First-principles data

## tetragonal MnGeAs₂ [I4̄2d]
PBE+D3 results
remark: in its own antiferromagnetic order
total magnetic moment: 0.00 μB per formula unit

## trigonal KHf₂N₃ [P3̄m1]
r²SCAN+rVV10 results
total magnetic moment: 0.00 μB per formula unit

## Mn3STe2 [P3m1]
r2SCAN meta-GGA results
remark: another spin order may be lower
total magnetic moment: 14.97 μB per formula unit

## Ti2Mn3Ge [P63/mmc]
r2SCAN meta-GGA results
total magnetic moment: 1.05 μB per formula unit

## cubic Mn₃Ni₁₂Rh₈B₆ [Fm3̄m]
r2SCAN meta-GGA results
remark: the magnetic order is undecided
total magnetic moment: 16.41 μB per formula unit

## monoclinic MgCdZn₂Te₄ [Cm]
r²SCAN+rVV10 results
total magnetic moment: 0.00 μB per formula unit

## MgF2 [Pbcn]
r²SCAN+U results
total magnetic moment: 0.00 μB per formula unit

## orthorhombic CsVCl₂F [Cmcm]
r²SCAN+rVV10 results
total magnetic moment: 0.00 μB per formula unit

## tetragonal YPdPt₆Al₄ [I4̄m2]
r2SCAN meta-GGA results
total magnetic moment: 0.00 μB per formula unit

## MnNi5 [Cmmm]
DFT-LDA results
total magnetic moment: 5.49 μB per formula unit

## rhombohedral CdMoF₆ [R3̄]
DFT (PBEsol) results
total magnetic moment: 2.0 μB per formula unit

## orthorhombic NbRuCoNi [Pmmm]
DFT (PBEsol) results
total magnetic moment: 0.86 μB per formula unit